* SrZnOTe (P63mc): DFT-r2SCAN volume of the unit cell (Z = 2) 188.4 Å³
* Li4UO5 (I4/m): SOGGA11 unit cell volume (Z = 2) 185.8 Å³
* Al2Sc3N5 (I4/mmm): DFT-r2SCAN unit cell volume 206.0 Å³, number of atoms in the cell 20, volume per atom 10.30 Å³
* Ga2In2As3Sb (P3m1): SG4 cell volume 214.3 Å³, number of atoms in the cell 8
* YAu3N20O56 (P-1): HSE06+D3 conventional cell volume (80 atoms) 1065 Å³, volume per atom 13.31 Å³
* ZnB4Sn (Pmmm): rev-vdW-DF2 unit cell volume (Z = 1) 66.58 Å³
* Nb2TaKRb2O9 (P3m1): N12 unit cell volume 196.7 Å³, number of formula units Z 1, volume per atom 13.11 Å³
* HgMg5O6 (C2/m): MACE-MPA-0 (machine-learned potential) conventional cell volume 252.6 Å³, number of atoms in the cell 24